- As₄SSc₅ (space group I4/m): r2SCAN volume-normalised absorption cross-section of a small spherical particle in water over 400–700 nm 12 μm²/μm³, volume-normalised absorption cross-section of a small spherical particle in water over 700–1350 nm 5.6 μm²/μm³
- Ag₂Se₄SiSr (space group I222): r2SCAN+rVV10 and r2SCAN maximum longitudinal piezoelectric stress coefficient 0.02 C m⁻², largest longitudinal piezoelectric charge coefficient 0.7 pC/N, largest shear piezoelectric modulus d 5.3 pC/N, abs(d_h) 0.0 pC/N, maximum longitudinal piezoelectric voltage coefficient 6.2 mV m/N, maximum thickness-mode electromechanical coupling coefficient k_t² 0.0 %